DFT results

At the PET-OMAD-S (machine-learned potential) level, Pb4 S1 Se2 Te1 (space group R3m, rhombohedral) shows a lowest zone-center optical phonon frequency (negative if imaginary) of 35.19 1/cm.
At the DFT-PBEsol level, YAlCO (space group P63mc) shows a lowest zone-center optical phonon frequency (negative if imaginary) of 101.8 1/cm, a ⟨ε∞⟩ of 7.533, a mean long-wavelength refractive index of 2.745 and a birefringence (ne − no) of -0.383.
According to DFT-PBEsol, Ag2 Al5 (space group C2/m, monoclinic) has a lowest zone-center optical phonon frequency (negative if imaginary) of 65.42 1/cm, an electron-phonon coupling constant λ of 0.492 and an electron mean free path (EMFP) at 300 K of 11.03 nm.
At the DFT-PBEsol level, Ag2 Au1 Sc1 (space group P4mm, tetragonal) shows a lowest zone-center optical phonon frequency (negative if imaginary) of 88.84 1/cm, a ρph(300 K) in the ab plane of 14.90 uOhm cm, a phonon contribution to the c-axis resistivity at 300 K of 10.99 uOhm cm, an electron-phonon coupling constant λ of 0.287 and an electron mean free path (EMFP) at 300 K of 10.47 nm.
According to PET-OMat-S (machine-learned potential), As1 Be1 Li1 (space group P6_3/mmc, hexagonal) has a lowest zone-center optical phonon frequency (negative if imaginary) of 70.11 1/cm.
According to PET-OMat-S (machine-learned potential), Mo1 Ti2 (space group I4/mmm, tetragonal) has a lowest zone-center optical phonon frequency (negative if imaginary) of 161.2 1/cm.
At the EAM (force field) level, Ag1 Cu4 Pt4 Ti1 (space group Pmmm, orthorhombic) (5 GPa) shows a lowest zone-center optical phonon frequency (negative if imaginary) of 34.35 1/cm.
According to MACE-MPA-0+D3(BJ) (machine-learned potential), Ba1 Bi1 Ca1 O6 Ta1 (space group R3, rhombohedral) has a lowest zone-center optical phonon frequency (negative if imaginary) of 86.56 1/cm.
According to DFT-PBEsol, Au1 In1 Mg2 (space group P4/mmm, tetragonal) has a lowest zone-center optical phonon frequency (negative if imaginary) of 59.74 1/cm.
At the hybrid DFT (HSE06) level, CdGe3C2 (space group P3m1) (at 5 GPa) shows a lowest zone-center optical phonon frequency (negative if imaginary) of 60.13 1/cm.
According to DFT-PBEsol, Ca2 Cd3 Se4 Te1 (space group Cm, monoclinic) has a lowest zone-center optical phonon frequency (negative if imaginary) of 28.47 1/cm.
At the optB88-vdW level, Hf1 Nb1 Se3 Te1 (space group P3m1, trigonal) shows a lowest zone-center optical phonon frequency (negative if imaginary) of 20.80 1/cm.